Computed values

When β-PrZnPO (space group R-3m) (at 300 K) is calculated with r2SCAN, the heat-carrier mean free path (median) is 82 nm, the κ-weighted median phonon speed is 2.8 km/s and the median phonon lifetime (heat-carrying modes) is 26 ps.
When FeGaIrO6 (space group P-31c) (at 600 K) is calculated with r2SCAN+U, the heat-carrier mean free path (median) is 14 nm, the κ-weighted median phonon speed is 3.1 km/s and the median phonon lifetime (heat-carrying modes) is 3.9 ps.
We ran r2SCAN on ZnCO3 (zinc carbonate) (space group Pnma) (at 300 K) and found that its heat-carrier mean free path (median) is 13 nm, its κ-weighted median phonon speed is 3.0 km/s and its median phonon lifetime (heat-carrying modes) is 4.1 ps.
When Gd2W2O9 (space group P21/c) (at 300 K) is calculated with r2SCAN, the heat-carrier mean free path (median) is 21 nm, the κ-weighted median phonon speed is 2.3 km/s and the median phonon lifetime (heat-carrying modes) is 9.0 ps.
We ran r2SCAN+rVV10 on Ba2P2S6 (barium hexathiohypodiphosphate) (space group P2_1/c) (at 600 K) and found that its heat-carrier mean free path (median) is 19 nm, its κ-weighted median phonon speed is 1.9 km/s and its median phonon lifetime (heat-carrying modes) is 8.6 ps.
We ran r2SCAN on Ba3P14 (space group P21/c) (at 300 K) and found that its heat-carrier mean free path (median) is 15 nm, its κ-weighted median phonon speed is 1.7 km/s and its median phonon lifetime (heat-carrying modes) is 8.6 ps.
We ran r2SCAN+rVV10 on HgCd3S4 (space group Pmn2_1) (at 300 K) and found that its heat-carrier mean free path (median) is 15 nm, its κ-weighted median phonon speed is 1.4 km/s and its median phonon lifetime (heat-carrying modes) is 11 ps.
We ran r2SCAN on ZnScAlS4 (space group Imma) (at 300 K) and found that its heat-carrier mean free path (median) is 110 nm, its κ-weighted median phonon speed is 3.5 km/s and its median phonon lifetime (heat-carrying modes) is 29 ps.
When Ba2SnO2Se2 (space group I4/mmm) (at 300 K) is calculated with r2SCAN, the heat-carrier mean free path (median) is 34 nm, the κ-weighted median phonon speed is 2.6 km/s and the median phonon lifetime (heat-carrying modes) is 10 ps.
When Sr4CaO5 (space group I4/m) (at 300 K) is calculated with r2SCAN, the heat-carrier mean free path (median) is 77 nm, the κ-weighted median phonon speed is 3.4 km/s and the median phonon lifetime (heat-carrying modes) is 21 ps.
We ran r2SCAN on ferroelectric CDA (at 300 K) and found that its heat-carrier mean free path (median) is 6.5 nm, its κ-weighted median phonon speed is 1.9 km/s and its median phonon lifetime (heat-carrying modes) is 3.3 ps.
When CdZn2O3 (space group Cc) (at 300 K) is calculated with r2SCAN, the heat-carrier mean free path (median) is 57 nm, the κ-weighted median phonon speed is 2.4 km/s and the median phonon lifetime (heat-carrying modes) is 24 ps.
We ran r2SCAN on Ba2PdZrO6 (space group Fm-3m) (at 300 K) and found that its heat-carrier mean free path (median) is 51 nm, its κ-weighted median phonon speed is 3.2 km/s and its median phonon lifetime (heat-carrying modes) is 12 ps.
When MgRu2O6 (space group P4_2/mnm) (at 600 K) is calculated with r2SCAN, the heat-carrier mean free path (median) is 29 nm, the κ-weighted median phonon speed is 3.9 km/s and the median phonon lifetime (heat-carrying modes) is 7.1 ps.
We ran r2SCAN on Ca8P5Cl (space group I-4) (at 600 K) and found that its heat-carrier mean free path (median) is 4.7 nm, its κ-weighted median phonon speed is 2.9 km/s and its median phonon lifetime (heat-carrying modes) is 1.5 ps.
We ran r2SCAN+rVV10 on BaIn2Se2S2 (space group Cccm) (at 600 K) and found that its heat-carrier mean free path (median) is 23 nm, its κ-weighted median phonon speed is 1.7 km/s and its median phonon lifetime (heat-carrying modes) is 13 ps.
We ran r2SCAN+rVV10 on Sr4CaTe5 (space group I4/mmm) (at 600 K) and found that its heat-carrier mean free path (median) is 13 nm, its κ-weighted median phonon speed is 1.8 km/s and its median phonon lifetime (heat-carrying modes) is 6.7 ps.
We ran r2SCAN on CdAl2SeS3 (space group P1) (at 300 K) and found that its heat-carrier mean free path (median) is 150 nm, its κ-weighted median phonon speed is 2.6 km/s and its median phonon lifetime (heat-carrying modes) is 52 ps.
When Zn3B7O13F (space group R3c) (at 300 K) is calculated with r2SCAN, the heat-carrier mean free path (median) is 58 nm, the κ-weighted median phonon speed is 4.4 km/s and the median phonon lifetime (heat-carrying modes) is 12 ps.
We ran r2SCAN on Zn2SnGeAs4 (space group I-4) (at 600 K) and found that its heat-carrier mean free path (median) is 97 nm, its κ-weighted median phonon speed is 2.4 km/s and its median phonon lifetime (heat-carrying modes) is 36 ps.
When HfRuIrAl (space group F-43m) (at 300 K) is calculated with r2SCAN, the heat-carrier mean free path (median) is 84 nm, the κ-weighted median phonon speed is 2.8 km/s and the median phonon lifetime (heat-carrying modes) is 29 ps.
We ran r2SCAN on LiHo3Ge2O8F2 (space group C2/c) (at 300 K) and found that its heat-carrier mean free path (median) is 38 nm, its κ-weighted median phonon speed is 2.8 km/s and its median phonon lifetime (heat-carrying modes) is 12 ps.
When Sr2YSbO6 (space group P2_1/c) (at 600 K) is calculated with r2SCAN, the heat-carrier mean free path (median) is 14 nm, the κ-weighted median phonon speed is 3.1 km/s and the median phonon lifetime (heat-carrying modes) is 4.1 ps.
When MnZrSe4 (space group C2/m) (at 600 K) is calculated with r2SCAN+rVV10, the heat-carrier mean free path (median) is 19 nm, the κ-weighted median phonon speed is 2.2 km/s and the median phonon lifetime (heat-carrying modes) is 8.2 ps.